{"formula": "monoclinic LiCuSi4P6", "sg": "Cm, No. 8", "xc": "optB86b-vdW", "unit cell volume [Å³]": 443.1, "number of formula units Z": 2}
{"formula": "FrIn2Cl3", "sg": "I4/mmm", "xc": "GGA-PBEsol", "unit cell volume [Å³]": 428.3, "number of atoms in the cell": 12}
{"formula": "Y2CuAu", "sg": "Fm-3m", "xc": "r²SCAN", "unit cell volume [Å³]": 352.0, "number of atoms in the cell": 16}
{"formula": "cubic Li2O (lithium oxide)", "sg": "Fm-3m, No. 225", "xc": "r2SCAN+rVV10", "unit cell volume [Å³]": 95.23, "number of atoms in the cell": 12, "volume per atom [Å³]": 7.936}
{"formula": "triclinic AsF4", "sg": "P1, No. 1", "xc": "rev-vdW-DF2", "unit cell volume (10 atoms) [Å³]": 141.4}
{"formula": "ZnWN2", "sg": "P63/mmc", "xc": "MACE-MPA-0 (machine-learned potential)", "remark": "doubtful: it relaxed to a cell whose proportions differ from the given one's by over 8%", "unit cell volume (8 atoms) [Å³]": 81.41}
{"formula": "tetragonal InGaTe2", "sg": "I4/mcm, No. 140", "xc": "LDA", "unit cell volume [Å³]": 439.7, "number of formula units Z": 4, "volume per atom [Å³]": 27.48}
{"formula": "monoclinic Zn2InSbO6", "sg": "C2/c, No. 15", "xc": "r²SCAN", "unit cell volume [Å³]": 536.8, "number of atoms in the cell": 40}
{"formula": "Ti6Y2N", "sg": "P-3m1", "xc": "r2SCAN+SOC", "unit cell volume (9 atoms) [Å³]": 170.3, "volume per atom [Å³]": 18.92}
{"formula": "grossular garnet Ca3Al2Si3O12", "xc": "HSE06", "unit cell volume (160 atoms) [Å³]": 1664}
{"formula": "orthorhombic Y4BiTe3", "sg": "Fmmm, No. 69", "xc": "r²SCAN", "unit cell volume (Z = 4) [Å³]": 955.8}
{"formula": "K2PbSnSb2", "sg": "P3m1", "xc": "r2SCAN+rVV10", "unit cell volume [Å³]": 195.4, "number of formula units Z": 1}